{"compound": "Na2ZrO3", "space_group": "C2/m", "method": "r²SCAN", "total spin moment [μB/formula unit]": 0.00}
{"compound": "orthorhombic Au2Mn3Pt7", "space_group": "#20", "method": "r²SCAN", "total spin moment [μB/formula unit]": 13.47}
{"compound": "KNiBr3", "space_group": "Pnma", "method": "r2SCAN+rVV10", "total spin moment [μB/formula unit]": 0.00}
{"compound": "tetragonal AuNbO4Tl2", "space_group": "#123", "method": "r2SCAN+rVV10", "total spin moment [μB/formula unit]": 0.00}